Within GGA-PBEsol, TaNi2Ga (space group P4/mmm) is found to have a unit cell volume of 51.21 Å³ and a number of formula units Z of 1. Within EAM (force field), Fe4Ni3 (space group C2/m) is found to have a unit cell volume of 157.8 Å³ and a number of atoms in the cell of 14. Within HSE12s+SOC, In2AlBi3 (space group Cm) is found to have a unit cell volume (12 atoms) of 347.5 Å³. Within r²SCAN, Bi3MnS6 (space group P2_1/m) is found to have a unit cell volume of 494.6 Å³ and a number of formula units Z of 2.